DFT results

MACE-MPA-0 (machine-learned potential) run on cubic SrSn3 (space group Pm-3m) finished: unit cell volume (Z = 1) = 116.0 Å³
PBE run on orthorhombic Al2TaNbO8 (space group Immm) finished: unit cell volume (24 atoms) = 253.5 Å³
r2SCAN-L run on tetragonal PdCu2Al3 (space group P4/mmm) finished: unit cell volume (6 atoms) = 80.74 Å³
PET-OMat-S (machine-learned potential) run on tetragonal Ti4VGe3 (space group I4/mcm) finished: unit cell volume = 498.1 Å³, number of formula units Z = 4, volume per atom = 15.56 Å³
r2SCAN run on monoclinic YPd8In2 (space group C2/m) finished: unit cell volume (22 atoms) = 367.4 Å³
PBE run on rock-salt tin selenide (space group Fm-3m) finished: unit cell volume = 225.6 Å³, number of formula units Z = 4, volume per atom = 28.20 Å³
r2SCAN run on monoclinic CsFeMoO5 (space group P2_1) finished: unit cell volume = 349.3 Å³, number of atoms in the cell = 16, volume per atom = 21.83 Å³
HSE06 run on tetragonal Cu2La2Sb2N (space group I4/mmm) finished: unit cell volume = 322.0 Å³, number of formula units Z = 2
r2SCAN+SOC run on monoclinic Mg2Zn2STe2Se (space group Pm) finished: unit cell volume (8 atoms) = 214.2 Å³, volume per atom = 26.77 Å³
PBEsol run on AgInTe2 (space group R3m) finished: unit cell volume (hexagonal axes, 12 atoms) = 395.0 Å³
r2SCAN run on orthorhombic Co3Ga2Ge (space group Cmmm) finished: unit cell volume (Z = 2) = 140.5 Å³
r2SCAN+rVV10 run on 1T-MoTe2 (space group P-3m1) finished: unit cell volume = 77.91 Å³, number of atoms in the cell = 3
r2SCAN run on monoclinic Li2Cd5O5 (space group C2/m) finished: unit cell volume (Z = 2) = 320.9 Å³
vdW-DF3-opt2 run on Sr3AlO (space group Pm-3m) finished: unit cell volume = 135.0 Å³, number of formula units Z = 1
TM run on FeCo2PdN (space group P4/mmm) finished: unit cell volume = 54.29 Å³, number of atoms in the cell = 5
SevenNet-l3i5 (machine-learned potential) run on Ba2ZnWO6 (space group Fm-3m) finished: unit cell volume (Z = 4) = 562.9 Å³